Simulation summary

Crystal; Symmetry; Functional; Result
Cs2PbS2; P21/c; r2SCAN+rVV10; "minimum lead–sulfur bond distance d_min 2.63 Å; minimum cesium–sulfur bond distance d_min 3.44 Å"
C₂H₈N₂O₇V₂Zn₂; P2₁, No. 4; r2SCAN+U+rVV10; "minimum nitrogen–hydrogen bond distance d_min 1.02 Å; minimum hydrogen–carbon bond distance d_min 1.09 Å; minimum vanadium–oxygen bond distance d_min 1.65 Å; minimum zinc–oxygen bond distance d_min 1.93 Å"
Zr5SnSb2; I4/mcm; r²SCAN; "minimum Sn–Sn interatomic distance 2.84 Å; minimum Zr–Zr interatomic distance 2.84 Å; minimum zirconium–antimony bond distance d_min 2.95 Å"
chromium(VI) oxide; P2₁/c, No. 14; r2SCAN+rVV10; minimum chromium–oxygen bond distance d_min 1.56 Å
Pd₁₃Ag₃; Amm2, No. 38; r²SCAN; "minimum Pd–Pd interatomic distance 2.76 Å; minimum palladium–silver bond distance d_min 2.77 Å"
AgPd₂O₄; Fd3̄m, No. 227; r²SCAN; "minimum palladium–oxygen bond distance d_min 2.07 Å; minimum silver–oxygen bond distance d_min 2.24 Å"
Li₂CuCdCl₆; C2/c, No. 15; r2SCAN+U; "minimum copper–chlorine bond distance d_min 2.27 Å; minimum lithium–chlorine bond distance d_min 2.33 Å; minimum cadmium–chlorine bond distance d_min 2.59 Å"
tungsten diboride; R3̄m, No. 166; r²SCAN; "minimum B–B interatomic distance 1.74 Å; minimum tungsten–boron bond distance d_min 2.21 Å"
Li₃CrH₆; R3̄c, No. 167; r²SCAN; "minimum chromium–hydrogen bond distance d_min 1.71 Å; minimum lithium–hydrogen bond distance d_min 1.89 Å"
AgPbAsTe₃; P2₁/m, No. 11; r2SCAN+rVV10; "minimum arsenic–tellurium bond distance d_min 2.66 Å; minimum silver–tellurium bond distance d_min 2.80 Å; minimum lead–tellurium bond distance d_min 3.15 Å"
Rb₃PaO₄; Cmmm, No. 65; r²SCAN; "minimum protactinium–oxygen bond distance d_min 2.03 Å; minimum rubidium–oxygen bond distance d_min 2.79 Å"
CsAgPdBr₆; P312, No. 149; r2SCAN+rVV10; "minimum palladium–bromine bond distance d_min 2.49 Å; minimum silver–bromine bond distance d_min 2.81 Å; minimum cesium–bromine bond distance d_min 3.55 Å"
CaPdAgGe₂; I4̄m2, No. 119; r²SCAN; "minimum Ge–Ge interatomic distance 2.44 Å; minimum silver–germanium bond distance d_min 2.57 Å; minimum palladium–germanium bond distance d_min 2.57 Å; minimum calcium–germanium bond distance d_min 3.30 Å"
NiSnF₄; C2/c, No. 15; r2SCAN+U; "minimum nickel–fluorine bond distance d_min 1.99 Å; minimum tin–fluorine bond distance d_min 2.17 Å"
SrCa3Pd8; R3m; r²SCAN; "minimum Pd–Pd interatomic distance 2.71 Å; minimum calcium–palladium bond distance d_min 3.14 Å; minimum strontium–palladium bond distance d_min 3.20 Å"
Y₈Pd₂₄Al; Pm3̄m, No. 221; r²SCAN; "minimum palladium–aluminum bond distance d_min 2.40 Å; minimum Pd–Pd interatomic distance 2.77 Å; minimum yttrium–palladium bond distance d_min 2.91 Å"
Ca2Au2Sn; C2/c; r²SCAN; "minimum Au–Au interatomic distance 2.73 Å; minimum gold–tin bond distance d_min 2.81 Å; minimum calcium–gold bond distance d_min 3.09 Å"
LaThTaN₄; I4mm, No. 107; r²SCAN; "minimum tantalum–nitrogen bond distance d_min 2.02 Å; minimum lanthanum–nitrogen bond distance d_min 2.25 Å; minimum thorium–nitrogen bond distance d_min 2.47 Å"
ordered In₀.₂₅Ga₀.₇₅; P6₃/mmc, No. 194; r²SCAN; "minimum Ga–Ga interatomic distance 2.93 Å; minimum indium–gallium bond distance d_min 3.08 Å"
C₇H₃Cl₂NO; P1̄, No. 2; r2SCAN+rVV10; "minimum hydrogen–oxygen bond distance d_min 0.99 Å; minimum carbon–hydrogen bond distance d_min 1.08 Å; minimum carbon–nitrogen bond distance d_min 1.16 Å; minimum carbon–oxygen bond distance d_min 1.32 Å; minimum C–C interatomic distance 1.38 Å; minimum carbon–chlorine bond distance d_min 1.72 Å"
CrBe₁₂; I4/mmm, No. 139; r²SCAN; "minimum Be–Be interatomic distance 2.06 Å; minimum chromium–beryllium bond distance d_min 2.52 Å"
LiCu₂PSe₄; I4̄2m, No. 121; r²SCAN; "minimum phosphorus–selenium bond distance d_min 2.25 Å; minimum copper–selenium bond distance d_min 2.40 Å; minimum lithium–selenium bond distance d_min 2.59 Å"
LaGa₃(BO₃)₄; R32, No. 155; r²SCAN; "minimum boron–oxygen bond distance d_min 1.36 Å; minimum gallium–oxygen bond distance d_min 1.92 Å; minimum lanthanum–oxygen bond distance d_min 2.43 Å"
K₄ZnF₆; R3̄c, No. 167; r²SCAN; "minimum zinc–fluorine bond distance d_min 2.06 Å; minimum potassium–fluorine bond distance d_min 2.56 Å"
RuIrPd₂; R3m, No. 160; r²SCAN; "minimum ruthenium–iridium bond distance d_min 2.60 Å; minimum ruthenium–palladium bond distance d_min 2.71 Å; minimum Pd–Pd interatomic distance 2.74 Å"
Cs2Si2Se5; C2/c; r2SCAN+rVV10; "minimum silicon–selenium bond distance d_min 2.18 Å; minimum cesium–selenium bond distance d_min 3.51 Å"
Cu₂AsS₃; Cc, No. 9; r²SCAN; "minimum arsenic–sulfur bond distance d_min 2.25 Å; minimum copper–sulfur bond distance d_min 2.26 Å"
PbAl₂O₅; Cmcm, No. 63; r²SCAN; "minimum aluminum–oxygen bond distance d_min 1.83 Å; minimum lead–oxygen bond distance d_min 2.06 Å"
Hg₂GeI₆; C2/m, No. 12; r2SCAN+rVV10; "minimum mercury–iodine bond distance d_min 2.75 Å; minimum germanium–iodine bond distance d_min 2.97 Å"
TaMnNi₆; P4/mmm, No. 123; r²SCAN; "minimum manganese–nickel bond distance d_min 2.53 Å; minimum Ni–Ni interatomic distance 2.53 Å; minimum tantalum–nickel bond distance d_min 2.55 Å"
UCl₃F; C2/m, No. 12; r2SCAN+rVV10; "minimum uranium–fluorine bond distance d_min 2.16 Å; minimum uranium–chlorine bond distance d_min 2.63 Å"
Zr₈C₄N₃; C2/m, No. 12; r²SCAN; "minimum zirconium–carbon bond distance d_min 2.27 Å; minimum zirconium–nitrogen bond distance d_min 2.33 Å"